DFT results

crystal, symmetry, functional, result
KBaAg2Te4, I4mm, r2SCAN+rVV10, occupation n_5s per Te atom 1.9; occupied Te 5s band center relative to the Fermi level -10.90 eV; occupation n_5p per Te atom 4.7; occupied Te 5p band center relative to the Fermi level -2.41 eV
LiVCl4, "P-1, #2", r2SCAN+U+rVV10, root-mean-square displacement of Li along one axis at 0 K 0.101 Å; root-mean-square displacement of V along one axis at 0 K 0.047 Å; root-mean-square displacement of Cl along one axis at 0 K 0.057 Å
Sr2PdHfO6, Fm-3m, r2SCAN shifted to the HSE06 gap, photon energy at which the direct absorption coefficient reaches 10 μm⁻¹ 3.96 eV; direct-transition absorption coefficient α(589 nm) 0.00 per μm; ideal solar cell efficiency for a 0.5 μm thick absorber with direct absorption only 1.7 %
C4H3N2O3PZn, P21/c, r2SCAN+rVV10, density-of-states mass of conduction electrons 19 m_0; conduction band effective density of states Nc at 300 K 2e+21 cm⁻³; E_CB2 − E_CB1 0.00 eV; effective mass of holes 3.2 m_0; valence-band density-of-states effective mass 7.2 m_0; 300 K effective density of valence-band states NV 4.8e+20 cm⁻³